Crystal  Space group  Functional  Unit cell volume (hexagonal axes, 12 atoms) [Å³]
SrBaSbI  R3m, No. 160  rev-vdW-DF2  517.3